DFT results

According to r²SCAN, PdAlCr4S8 (I-4m2) (at 300 K) has a lattice contribution to the thermal conductivity along a within one grain of size 100 nm of 4.7 W/(m·K), a lattice thermal conductivity along the b axis within a single 100 nm grain of 4.7 W/(m·K) and a κL along c in a single 100 nm grain of 4.0 W/(m·K). According to PBEsol, tetragonal TiAl2Pt (P4/mmm, #123) has a density of states within about 0.2 eV of the Fermi energy of 0.519 states/eV per atom and an average Fermi velocity of 4.659 10⁵ m/s.